DFT results

Crystal, Space group, Method, Result
CoIrMnSi, F-43m, DFT-r2SCAN, stiffness matrix element C11 323 GPa; stiffness matrix element C12 200 GPa; stiffness matrix element C44 128 GPa
C8H20BiCuI5N, P-1, r2SCAN shifted to the HSE06 gap+SOC, static refractive index n(0) 2.06; ion-clamped dielectric constant 4.26; index of refraction n for 589 nm light 2.29; optical birefringence (λ → ∞) 0.095; double refraction for 589 nm light 0.265; direct absorption onset at α = 1 μm⁻¹ 2.26 eV
Ni3Pt2Rh, P4/mmm, DFT-r2SCAN, ε2^inter(3 eV) 13; ε2^inter(5 eV) 5.0
ordered CaZnGe0.5Si0.5, P-6m2, DFT-r2SCAN, ε2^inter(3 eV) 10; ε2^inter(5 eV) 7.8